Computed values

Zn5STe4 in R3m, +2.25% shear strain between [11-20] and [0001] by HSE06 → mean nearest-neighbour (NN) spacing 2.559 Å, shortest Zn–neighbor distance in the first coordination shell 2.348 Å, longest center-to-vertex distance in the Zn coordination polyhedron 2.656 Å
MgFePt2 in P4/mmm, +1% biaxial strain in the (001) plane, other dimensions held by r²SCAN → mean nearest-neighbour (NN) spacing 2.694 Å, shortest Mg–neighbor distance in the first coordination shell 2.786 Å, longest center-to-vertex distance in the Mg coordination polyhedron 2.881 Å
Y₂Ni₂Ga in Immm, (010)-oriented surface, 7.9 Å film by r²SCAN → mean nearest-neighbour (NN) spacing 2.534 Å, extent of the slab's atomic coordinates along the surface normal 7.089 Å, closest atom–atom distance 2.211 Å
Au2In2Sb in P-3m1, +2% biaxial strain in the (0001) plane, other dimensions held by r²SCAN → mean nearest-neighbour (NN) spacing 2.843 Å, shortest Au–neighbor distance in the first coordination shell 2.795 Å